Calculated properties

Crystal & Symmetry & Method & E_hull [meV/atom] & Crystal density [g/cm³] & Formation energy E_f calculated with spin–orbit coupling (SOC) [eV per atom] \\
\hline
monoclinic FeSbF₄ & C2/m, #12 & r2SCAN+U & 281 & 4.14 & -2.093 \\